Computed values

formula & space group & functional & result \\
\hline
monoclinic Zr$_{2}$PtGa & P2$_{1}$/m & r2SCAN meta-GGA & field gradient Vzz (Ga) 6.14 ×10²¹ V/m²; field gradient's asymmetry (Ga) 0.33; quadrupole coupling size (Ga) 25.4 MHz; highest NQR line (Ga) 12.9 MHz \\
tetragonal Sc$_{2}$MoO$_{6}$ & P4$_{2}$/mnm & r2SCAN meta-GGA & field gradient Vzz (Sc) 1.59 ×10²¹ V/m²; field gradient's asymmetry (Sc) 0.00; quadrupole coupling size (Sc) 8.47 MHz; highest NQR line (Sc) 1.81 MHz; field gradient Vzz (Mo) -3.59 ×10²¹ V/m²; field gradient's asymmetry (Mo) 0.41 \\
La5As4Te & Immm & r2SCAN+rVV10 & field gradient Vzz (Te) -5.55 ×10²¹ V/m²; field gradient's asymmetry (Te) 0.07 \\
tetragonal NbPt$_{5}$Zn & P4/mmm & r2SCAN meta-GGA & field gradient Vzz (Nb) -2.81 ×10²¹ V/m²; field gradient's asymmetry (Nb) 0.00; quadrupole coupling size (Nb) 21.8 MHz; highest NQR line (Nb) 3.63 MHz; field gradient Vzz (Zn) -0.31 ×10²¹ V/m²; field gradient's asymmetry (Zn) 0.00 \\